Calculated properties

Compound	Symmetry	System	measured	Method	Remark	Result
a-B0.62Ca0.21Si0.17O0.868N0.408	-	-	-	r2SCAN	a learned potential made the glass	ε(0) 6.517
tetragonal Ag1 Bi2 O4	#130	-	-	r2SCAN	-	Vzz(O) -6.12 ×10²¹ V/m²; asymmetry parameter η of the O EFG tensor 0.35; abs(CQ) for O 3.79 MHz; frequency of the uppermost O NQR line 1.11 MHz
tetragonal Mo4 Ta5 W1	#123	-	-	r2SCAN	metallic, and in good metals electrons carry most of the heat	ratio of bulk to shear moduli (K/G) 3.12; P-wave velocity VP 4.87 km s⁻¹; transverse wave speed cT 2.31 km s⁻¹; average sound velocity 2.60 km s⁻¹; ΘD 302 K; theoretical minimum κL 0.81 W/(m·K)
monoclinic K2 O13 Zr6	#12	-	-	r2SCAN	-	average volume per atom 15.6 A^3/atom
Fm-3m Cu(111) on I-42d CuAlS2(101), fit 2	-	-	-	r2SCAN+rVV10	-	d_min (film–substrate) 2.26 Å; dipole potential step across the interface 0.306 eV
orthorhombic Lu2 O4 Sr1	#62	-	-	HSE06	-	theoretical electronic band gap 5.31 eV
Zr2Rh3Si	R-3m	-	-	r2SCAN	-	optical dielectric constant (real part, 633 nm) -1.8; ε2 at 633 nm 30
hexagonal Fe3 Ge1 Ti2	#194	-	-	r2SCAN	-	intensity reflection coefficient at 450 nm 54 %; intensity reflection coefficient at 550 nm 57 %; intensity reflection coefficient at 633 nm 57 %; intensity reflection coefficient at 650 nm 57 %
olivine-type Ca2GeO4	-	-	Ca2GeO4 (cunyite, Pnma): thermal conductivity = 0.03 W/(cm K) (298 K, Cr4+-doped laser crystal)	Boltzmann equation in r2SCAN	-	fraction of the phonon thermal conductivity carried by interband tunneling at 300 K (r2SCAN BTE) 5.39 %; κL,max/κL,min at 300 K (r2SCAN, BTE) 1.57; r2SCAN BTE phonon thermal conductivity κph in the direction of poorest heat conduction at 300 K 5.14 W/(m·K); mode-averaged phonon linewidth normalized by frequency at 300 K with the r2SCAN meta-GGA 1.6 %; average κL at 300 K (BTE, r2SCAN) 7.06 W/(m·K)
YSb(100) (Fm-3m)/GdVO4(110) (I41/amd) contact	-	-	-	r2SCAN+rVV10 with HSE06 band edges	this method failed a lab check: a barrier's change between two metals on one substrate; 4f levels left out	n-type Schottky barrier height 0.447 eV; p-type Schottky barrier height 4.01 eV
cubic Co4 Sc1 Ta1	#216	-	-	r2SCAN	-	shear modulus μ 82.2 GPa; elastic modulus 215 GPa; Poisson ratio 0.31; crystal density 9.75 g/cc; B 185 GPa; universal anisotropy index A^U 0.19
Sr2ZnMoO6	I4/m	F on O's site, site 8h at 0.22 0.3 0	-	r2SCAN with HSE06 band edges	further charges may be stable	ε(+1/0) − Ev 3.04 eV; donor ionization energy (+1/0) 0.60 eV
amorphous 35.1GeO2·17In2O3·33.9SnO2·14ZnO	-	-	-	r2SCAN+rVV10	a learned potential made the glass	harmonic specific heat at 100 K 0.179 J/(g K); harmonic specific heat at 150 K 0.261 J/(g K); harmonic specific heat at 200 K 0.325 J/(g K); harmonic specific heat at 250 K 0.373 J/(g K); harmonic specific heat at 300 K 0.409 J/(g K); harmonic specific heat at 400 K 0.456 J/(g K)
Hf1 O4 Zr1	#7	gallium dopant on a hafnium site adjacent to a tungsten dopant on a hafnium site (Ga_Hf–W_Hf), an ordered alloy	-	HSE06	some electrons of Ga_Hf–W_Hf(-4) may be the host's own; some electrons of W_Hf(-3) may be the host's own; a level of Ga_Hf–W_Hf may be missing	binding energy (Ga_Hf (q = -1) + W_Hf (q = -3) ⇌ (Ga_Hf-W_Hf) (q = -4), positive if bound) -0.22 eV
Ti3VC4	Pm-3m	-	-	r2SCAN	-	crystal density 5.14 g/cc; E_coh 7.01 eV/atom; electronic density of states at the Fermi level N(EF) 0.288 per eV per atom
tetragonal Ca1 Ge2 Pd5 Sr1	#123	-	-	r2SCAN	-	L* 79; a* coordinate in CIELAB color space 0.00; color parameter b* 1; C* value in CIELAB color space 1